Simulation summary

formula, space group, functional, result
Sr4NiO5, R-3m, r2SCAN+U, unit-cell volume (hexagonal axes) 456.0 Å³; number of formula units Z 3
orthorhombic La2Pt3Au4, Fmmm, r2SCAN, unit cell volume 722.2 Å³; number of formula units Z 4
ThZrIr2Sb2, P21/m, r2SCAN+D4, unit-cell volume (12 atoms) 253.4 Å³
monoclinic Y2TaNbO8, C2, MACE-MPA-0 (machine-learned potential), cell volume V 306.1 Å³; number of formula units Z 2
triclinic AgAu9Sn2, P-1, r2SCAN, conventional cell volume (Z = 1) 245.8 Å³
tetragonal Eu2VO4, I4/mmm, r2SCAN, unit-cell volume (14 atoms) 179.6 Å³
monoclinic Eu3Ga2As4, C2/c, PBE+U, unit-cell volume (36 atoms) 973.1 Å³; volume per atom 27.03 Å³
orthorhombic MnFe2Pt2Pd7, Pmm2, PBE, unit cell volume (12 atoms) 178.2 Å³